First-principles data

At the r2SCAN+rVV10 shifted to the HSE06 gap level, C$_{11}$H$_{13}$NO (space group P2$_1$) shows a real part of the refractive index for E ∥ a at 589 nm of 1.68, a refractive index n$_b$ at 589 nm of 1.78 and a RI (λ = 589 nm, ⊥ ab plane) of 2.03.
At the HSE level, ScIrCl$_6$ (space group C2) shows a calculated direct gap E$_g$^dir of 3.66 eV, a calculated SOC-corrected band gap of 3.51 eV and a calculated minimum direct band gap with spin-orbit coupling of 3.56 eV.
According to GGA-PBEsol, Mg$_2$AgZn$_3$ (space group R$\bar{3}$m) has a lowest zone-center optical phonon frequency (negative if imaginary) of 64.48 cm^-1.
According to r²SCAN, a (01$\bar{1}$2)-oriented surface of HfNb$_4$Mo (space group P$\bar{3}$m1) has a surface energy of 2.18 J/m^2.
At the r2SCAN with spin–orbit coupling level, electron carriers in CaThBr$_6$ (space group Pmma) (remark: The electrons are so heavy that they may hop rather than move in bands, which the calculation assumes) shows a max. power factor/τ (T = 300 K) of 2.4 ×10¹⁰ W/(m K² s), a max. power factor/τ (T = 600 K) of 1.8 ×10¹⁰ W/(m K² s) and a max. power factor/τ (T = 900 K) of 1.7 ×10¹⁰ W/(m K² s).
According to r²SCAN, V$_5$Zn (space group Cmmm) has a ρ × λ (worst axis) of 20.7 ×10⁻¹⁶ Ω m².
At the r2SCAN, corrected for spin-orbit coupling level, double perovskite Cs2TlAgBr6 shows a heat of formation of -1.21 eV per atom.
At the r²SCAN level, a (011)-oriented surface of Cs$_2$Co$_3$FeTe$_4$ (space group P1) shows a surface energy of 0.20 J/m^2.
At the HSE level, a native Ga interstitial (Ga$_{i}$) in β-Ga$_2$O$_3$ (space group C2/m) shows a (+3/+1) level relative to the valence band maximum of 3.57 eV and a (+3/+1) level's depth below the conduction band minimum of 0.62 eV.
At the r²SCAN level, Sr2HfRuO6 (space group No. 14) shows a heat of formation of -2.85 eV per atom.
At the r2SCAN+rVV10 level, rhombohedral As(0001) on top of hexagonal WS$_2$(0001), lattice match 2 (remark: this method failed a lab check: work of separation) shows a W$_{sep}$ of 0.283 J/m^2.
According to r²SCAN, K$_2$Be$_2$Si$_3$O$_9$ (space group P2$_1$/c) has an average volume per atom of 12.8 Å³/atom.
At the r²SCAN level, Ba$_3$Au$_2$Ga$_2$ (space group Immm) shows a heat of formation of -0.64 eV per atom.
At the r²SCAN level, Fe$_5$Ga$_2$Si (space group I4/mmm) shows an elastic shear modulus of 73 GPa and a Young's modulus E of 190 GPa.
According to r2SCAN+rVV10, Ba(H$_2$S)(SH)$_2$ (space group Pmc2$_1$) has a heat of formation of -0.78 eV per atom.
At the GGA-PBEsol level, LiLa2NbO6 (space group P21/c) (+4.5% shear strain between [001] and [010]) shows a lowest zone-center optical phonon frequency (negative if imaginary) of 66.60 cm^-1.
According to HSE, K$_2$SrCeTe$_4$ (space group P2/m) has a calculated direct gap E$_g$^dir of 1.41 eV, a calculated SOC-corrected band gap of 0.87 eV and a calculated minimum direct band gap with spin-orbit coupling of 1.14 eV.
According to GGA-PBEsol, a sheet of Pt3TeS4Se (remark: doubtful) has an electron affinity of 3.99 eV.
According to r2SCAN+U, K$_4$U$_3$Si$_4$O$_{17}$ (space group C2/m) has an electron effective mass m$_n$* (density of states) of 18 m_e, an electron effective density of states (Nc) at room temperature of 2e+21 cm⁻³, an energy distance to the next-lowest conduction band with the same spin orientation of 0.00 eV, a hole DOS mass m$_{dh}$ of 17 m_e, an effective density of states in the valence band at room temperature of 1.8e+21 cm⁻³ and a valence-band separation E$_{v1}$ − E$_{v2}$ within the VBM spin channel of 0.31 eV.
According to the RPA on formation and cohesion (on r2SCAN's orbitals), β-SrCN$_2$ (space group R$\bar{3}$m) has an E$_{coh}$ (RPA) of 5.42 eV per atom and a RPA energy of formation ΔE$_f$ of -0.88 eV per atom. When SrCN2 (phase not stated) is measured, the formation enthalpy is -72.5 kcal/mol (298 K).
At the r2SCAN+rVV10 shifted to the HSE06 gap level, AgUI$_6$ (space group P$\bar{3}$1m) shows an ordinary refractive index at 589 nm of 2.61 and a RI at 589 nm (along c) of 2.28.
According to LDA, Ba2BN2Br (space group R-3m) has a heat of formation of -1.79 eV per atom.
According to r2SCAN+rVV10, Al$_2$BiAs (space group I$\bar{4}$2d) has an elastic shear modulus of 34 GPa and a Young's modulus E of 86 GPa.
At the r2SCAN+rVV10 level, Si$_{0.65}$La$_{0.3}$B$_{0.05}$O$_{1.82}$ glass (remark: a learned potential made the glass) shows a mean Born charge of B of 2.36 e, a mean Born charge of La of 3.94 e, a mean Born charge of O of -1.87 e and a mean Born charge of Si of 3.26 e.
According to GGA-PBEsol, CaCuSi$_2$ (space group P6$_3$/mmc) has a lowest zone-center optical phonon frequency (negative if imaginary) of 71.42 cm^-1, a phonon-induced electrical resistivity parallel to the basal plane at room temperature of 20.74 μΩ-cm, a phonon resistivity ρ$_{ph}$ parallel to c at room temperature of 20.86 μΩ-cm, an electron-phonon coupling strength λ of 0.394 and an electron MFP at room temperature of 8.848 nm.
According to QSGW with the vertex, chalcopyrite BeSnAs2 (space group I-42d) has an E$_g$ (QSGW with vertex corrections) of 1.58 eV and a minimum direct band gap from QSGW with vertex corrections of 1.85 eV.
At the LDA level, Mg$_5$Ni (space group P4/mmm) shows a lowest zone-center optical phonon frequency (negative if imaginary) of 91.84 cm^-1.
At the r2SCAN+rVV10 level, SrBi (space group C2/m) shows a plasma frequency ω$_p$ of 2.04 eV, an RMS Fermi velocity of 5.31 ×10⁵ m/s, a λ × ρ$_0$ of 67.2 ×10⁻¹⁶ Ω m², a smallest principal plasma frequency of 1.14 eV, a plasma frequency along the direction where it is highest of 2.53 eV and a ρλ product along the best axis of 45.6 ×10⁻¹⁶ Ω m².
According to r²SCAN, the La-Mg pair (LaHf–MgHf) in HfZrO$_4$ (space group Pc) (ordered alloy phase) has a metastable (-1/-2) level relative to the valence band maximum of 0.98 eV and a metastable (-2/-3) level relative to the valence band maximum of 0.80 eV.
According to PBEsol+DMFT at 600 K with a fixed double counting, Y12Co6Ge (space group Im-3) has a proportion of states on the magnetic ions at the poorer edge of the DMFT band gap, defined as 0 if the gap is absent or set by a broad band of 0.00 %.
According to r2SCAN with HSE06 band edges, antisite Al on the P sublattice (AlP) in zincblende AlP (space group F$\bar{4}$3m) (remark: further charges may be stable) has a (+4/+1) level relative to the valence band maximum of 0.44 eV and a (+4/+1) level's depth below the conduction band minimum of 1.85 eV.
According to r²SCAN, MgHf2O5 (space group Cmcm) has a highest polar LO phonon frequency of 799 cm^-1.